Mn8CoNiPt6 in Ama2 by a learned potential, harmonic, on a structure that the potential relaxed and DFT didn't → upper-to-lower edge frequency ratio of the lowest phonon band gap (machine-learning potential, 1 if no gap) 1, ZPE (MLIP) 30.8 meV atom⁻¹, harmonic lattice entropy at 298 K from ML force field phonons 539 J/(mol K)
Sr6Mg3Cd12As14 in P-3, element: Mg by a learned potential, harmonic, on a structure that the potential relaxed and DFT didn't → upper-to-lower edge frequency ratio of the lowest phonon band gap (machine-learning potential, 1 if no gap) 1.22, ZPE (MLIP) 24.1 meV atom⁻¹, harmonic lattice entropy at 298 K from ML force field phonons 1393 J/(mol K), average vibrational frequency of Mg from a machine-learning potential 190 cm⁻¹, MLIP-predicted per-axis RMS thermal displacement of Mg atoms at 298 K 0.142 Å
Ni7SbAs2 in P6_3cm, element: Sb by a learned potential, harmonic, on a structure that the potential relaxed and DFT didn't → upper-to-lower edge frequency ratio of the lowest phonon band gap (machine-learning potential, 1 if no gap) 1.04, ZPE (MLIP) 31.6 meV atom⁻¹, harmonic lattice entropy at 298 K from ML force field phonons 339 J/(mol K), average vibrational frequency of Sb from a machine-learning potential 153 cm⁻¹, MLIP-predicted per-axis RMS thermal displacement of Sb atoms at 298 K 0.0938 Å
perovskite TlCrO3 by a learned potential, harmonic, on a structure that the potential relaxed and DFT didn't → upper-to-lower edge frequency ratio of the lowest phonon band gap (machine-learning potential, 1 if no gap) 1, ZPE (MLIP) 64.3 meV atom⁻¹, harmonic lattice entropy at 298 K from ML force field phonons 101.5 J/(mol K)
Y2Cu2MgS5 in Cmcm by PET-MAD, harmonic, on a structure that the potential relaxed and DFT didn't → upper-to-lower edge frequency ratio of the lowest phonon band gap (machine-learning potential, 1 if no gap) 1, ZPE (MLIP) 36.2 meV atom⁻¹, harmonic lattice entropy at 298 K from ML force field phonons 305 J/(mol K)
D88 pentatitanium trisilicide (Ti5Si3) by a learned potential, harmonic, on a structure that the potential relaxed and DFT didn't → upper-to-lower edge frequency ratio of the lowest phonon band gap (machine-learning potential, 1 if no gap) 1, ZPE (MLIP) 49.8 meV atom⁻¹, harmonic lattice entropy at 298 K from ML force field phonons 176.0 J/(mol K); vs measured: standard entropy 218 J/(mol K) (hexagonal, 298 K)
Ag2MgSnS4 in P-42m by a learned potential, harmonic, on a structure that the potential relaxed and DFT didn't → upper-to-lower edge frequency ratio of the lowest phonon band gap (machine-learning potential, 1 if no gap) 1.18, ZPE (MLIP) 36.3 meV atom⁻¹, harmonic lattice entropy at 298 K from ML force field phonons 279.2 J/(mol K)
Cu2ScAlO4 in P3 by PET-MAD, harmonic, on a structure that the potential relaxed and DFT didn't → upper-to-lower edge frequency ratio of the lowest phonon band gap (machine-learning potential, 1 if no gap) 1, ZPE (MLIP) 68.8 meV atom⁻¹, harmonic lattice entropy at 298 K from ML force field phonons 153.6 J/(mol K)
YCoB2O6 in P2_12_12_1 by PET-MAD, harmonic, on a structure that the potential relaxed and DFT didn't → upper-to-lower edge frequency ratio of the lowest phonon band gap (machine-learning potential, 1 if no gap) 1.01, ZPE (MLIP) 101.2 meV atom⁻¹, harmonic lattice entropy at 298 K from ML force field phonons 122 J/(mol K)
In2AsP in P-4m2, element: In by a learned potential, harmonic, on a structure that the potential relaxed and DFT didn't → upper-to-lower edge frequency ratio of the lowest phonon band gap (machine-learning potential, 1 if no gap) 1.17, ZPE (MLIP) 33.7 meV atom⁻¹, harmonic lattice entropy at 298 K from ML force field phonons 137.6 J/(mol K), average vibrational frequency of In from a machine-learning potential 125 cm⁻¹, MLIP-predicted per-axis RMS thermal displacement of In atoms at 298 K 0.122 Å
Ir2WO7 in P2_1 by PET-OMat, harmonic, on a structure that the potential relaxed and DFT didn't → upper-to-lower edge frequency ratio of the lowest phonon band gap (machine-learning potential, 1 if no gap) 1.03, ZPE (MLIP) 74.3 meV atom⁻¹, harmonic lattice entropy at 298 K from ML force field phonons 175 J/(mol K)
Zn4HfN4 in C2/m by PET-OMat, harmonic, on a structure that the potential relaxed and DFT didn't → upper-to-lower edge frequency ratio of the lowest phonon band gap (machine-learning potential, 1 if no gap) 1, ZPE (MLIP) 54.4 meV atom⁻¹, harmonic lattice entropy at 298 K from ML force field phonons 237.6 J/(mol K)